Crystal, Space group, Case, Functional, Remark, Result
La8 Pt2 Rh1, C2/m, -, r2SCAN meta-GGA, -, Fermi-level density of states 0.92 per eV per atom
Co4 La1 Y1, Pmmm, "Co-site Ni (site 2 of 2), 1 in every 16 substituted", DFT (PBEsol), -, density of states within about 0.4 eV of the Fermi energy 1.012 states/eV per atom; spin polarisation near the Fermi level -46.70 %; M_tot per cell 9.558 Bohr magnetons; maximum local spin moment 0.826 Bohr magnetons
Ca3 Ge1 O5, P-43m, -, TM, -, ΔHf -2.64 eV atom⁻¹
Mg5 O6 Zn1, C2/m, "O-site N, 4i site at (0.25, 0, 0.75), under the growth conditions most favorable for the defect", r2SCAN with HSE06 band edges, -, formation energy (EF = Eg/2) 2.79 eV
"junction between K0.5Ag0.5SbO3 and KTaO3, coherently strained to (001)-oriented K0.5Ag0.5SbO3", -, -, a dielectric-dependent hybrid with spin–orbit coupling, -, valence band lineup (K0.5Ag0.5SbO3 measured from KTaO3) 0.636 eV; computed Eg(K0.5Ag0.5SbO3) 1.13 eV; computed Eg(KTaO3) 3.83 eV
NpH2Br6, Pnnm, -, r2SCAN+rVV10, -, highest spin moment in any atom-centred sphere 2.94 Bohr magnetons
P42/nmc HgI2(001) on Pnna BiNbO4(100), -, -, r2SCAN+rVV10 with HSE06 band edges, -, valence band lineup (HgI2 measured from BiNbO4) 1.23 eV; conduction band lineup (HgI2 measured from BiNbO4) -1.14 eV
Bi4 Hf2 Ni4 Zr1, I-42m, -, r2SCAN with spin–orbit coupling, "The undoped crystal's own electrons and holes change the coefficient by 10 μV/K or more up to 10¹⁸ per cm³ at 600 K and up to 10²⁰ at 900 K, and the second set's often at heavier doping and lower temperature too. Those values, of which some even have their sign reversed, hang on the gap, and on giving electrons and holes the same relaxation time. HSE06 gives these bands a gap of 0.63 eV", undoped Seebeck coefficient at 300 K in the density-of-states scattering model -198 μV/K; undoped Seebeck coefficient at 600 K in the density-of-states scattering model -184 μV/K; undoped Seebeck coefficient at 900 K in the density-of-states scattering model -187 μV/K
anhydrite (calcium sulfate), Cmcm, "O-site C, Wyck. 8f, x/a = 0, y/b = 0.2, z/c = 0.58", HSE06 hybrid DFT, -, charge-state transition level (2+/1+) referenced to the VBM 1.72 eV; charge-state transition level (2+/1+) under the CBM 6.37 eV; charge-state transition level (1+/0) referenced to the VBM 3.00 eV; charge-state transition level (1+/0) under the CBM 5.09 eV; charge-state transition level (0/1−) referenced to the VBM 5.10 eV; charge-state transition level (0/1−) under the CBM 3.00 eV
Au2 Ba8 Ni1, C2/m, -, r2SCAN meta-GGA, -, magnetization 0.002 T; spin polarisation P(EF) -10 %
Sr0.5Pb0.5TiO3/NaNbO3 on SrTiO3(001), -, -, a dielectric-dependent hybrid with spin–orbit coupling, this method failed a lab check: barrier for electrons, conduction band lineup (NaNbO3 measured from Sr0.5Pb0.5TiO3) -0.267 eV
La2RuN3, C2/c, (023) surface, r2SCAN+rVV10, -, work function φ 2.84 eV
Cu2 Ga1 Y1, Fm-3m, -, DFT-LDA, -, net magnetic moment μ 0.00 μB/atom
ordered ZnTe0.8S0.2, Imm2, -, r2SCAN+rVV10, -, bulk modulus K 56 GPa
Co1 Ga4 Ni3, I4/mmm, -, r2SCAN meta-GGA, -, EFG Vzz (Ga) 0.76 ×10²¹ V/m²; asymmetry parameter η of the Ga EFG tensor 0.95; magnitude of the Ga quadrupole coupling constant 3.16 MHz; highest Ga NQR frequency 1.80 MHz
NH4La(SO4)2, P21/m, electrons, HSE06 with spin–orbit coupling, -, thermoelectric power at 900 K and a carrier density of 1e+18 cm⁻³ -808 μV/K; thermoelectric power at 900 K and a carrier density of 1e+19 cm⁻³ -609 μV/K; thermoelectric power at 900 K and a carrier density of 1e+20 cm⁻³ -411 μV/K